Compound	Space group	Theory	Magnetic polarization J [T]	Spin polarization at EF [%]
WNi2Ir2	No. 12	r²SCAN	0.13	-32